## B1 barium selenide
DFT-PBE results
cell volume (Z = 4): 297.5 Å³

## Cu3Sn2Pb [R32]
HSE12 results
cell volume (hexagonal axes, Z = 6): 705.8 Å³
volume per atom: 19.61 Å³

## Cd4As2I3 [Pa-3]
r2SCAN0 results
cell volume (Z = 8): 2246 Å³
volume per atom: 31.20 Å³

## La4Ce3YN8 [R-3m]
DFT-r2SCAN results
cell volume (hexagonal axes): 820.3 Å³
number of atoms in the cell: 48
volume per atom: 17.09 Å³

## thiourea (CH4N2S) [Pnma]
HSE06+D3 results
cell volume (32 atoms): 348.5 Å³

## NaTi3N4 [R-3m]
DFT-r2SCAN results
cell volume (hexagonal axes, 24 atoms): 249.4 Å³
volume per atom: 10.39 Å³

## La3NTeSe [P21/m]
DFT-r2SCAN results
cell volume (Z = 2): 371.2 Å³

## Ag4Li2InGa [P4/mmm]
DFT-HSE06 results
cell volume: 136.1 Å³
number of formula units Z: 1

## Cd4TeS2Se [Cm]
PBEsol+D3(BJ) results
cell volume: 436.6 Å³
number of formula units Z: 2
volume per atom: 27.29 Å³

## Ba2OsN2 [I4/mmm]
DFT-HSE06 results
cell volume: 228.0 Å³
number of formula units Z: 2

## CdZnO2 [Cmmm]
DFT (LDA) results
cell volume: 226.6 Å³
number of atoms in the cell: 16

## Cr2Fe3Ni4 [C2/m]
SevenNet-l3i5 (machine-learned potential) results
cell volume: 199.2 Å³
number of atoms in the cell: 18

## MgCoAlO4 [Imma]
r2SCAN+U results
cell volume: 264.3 Å³
number of formula units Z: 4

## Sc2ZrInN [P4/mmm]
DFT-r2SCAN results
cell volume (Z = 1): 89.20 Å³

## Mn5Ru [Cmmm]
DFT-PBEsol results
remark: doubtful
cell volume (12 atoms): 136.3 Å³

## BaAgAlGaSn [C2]
SevenNet-l3i5 (machine-learned potential) results
cell volume (Z = 2): 258.2 Å³

## Cd7Pb [P4/mmm]
DFT-r2SCAN results
cell volume (8 atoms): 185.5 Å³

## Sr2TiMnTe6 [P-3m1]
MACE-MPA-0 (machine-learned potential) results
cell volume: 310.7 Å³
number of formula units Z: 1

## HfN [P-6m2]
DFT (LDA) results
cell volume: 22.87 Å³
number of formula units Z: 1

## Cs2CeNp2S6 [C2/m]
r2SCAN+rVV10 results
cell volume (22 atoms): 720.5 Å³
volume per atom: 32.75 Å³

## D019 Ti3In [P63/mmc]
r2SCAN+SOC results
cell volume (Z = 2): 143.7 Å³

## Y3FeGa5 [P-62m]
SOGGA results
cell volume: 167.1 Å³
number of formula units Z: 1
volume per atom: 18.56 Å³

## half-Heusler CoMnSb
CHGNet 0.3.0 (machine-learned potential) results
cell volume (Z = 4): 200.5 Å³
volume per atom: 16.71 Å³

## Sc3SnC2 [P6_3/mmc]
DFT (LDA) results
cell volume (12 atoms): 189.1 Å³
volume per atom: 15.76 Å³